Computed values

Formula & Symmetry & Case & Functional & Paramagnet's gap by DMFT [eV] & Paramagnet's largest lasting local moment along one axis by DMFT [μB] & Largest instantaneous local moment along one axis by DMFT [μB] \\
\hline
C2 Cr2 P1 Ta1 & P6_3/mmc & double counting: fixed, bands: r2scan, kelvin: 600 & r2SCAN+DMFT at 600 K with a fixed double counting, paramagnetic & 0.0 & 0.95 & 2.14 \\